Computed values

Calculations on U₂PaNa₃S₆ in C2/m, No. 12 with DFT-r2SCAN yield a total magnetic moment of 0.00 μB/formula unit.
Calculations on Ga₃Mn₁₀As₃ in P6̄2m, No. 189 with DFT-PBE (remark: another spin order may be lower) yield a total magnetic moment of 27.2 μB/formula unit.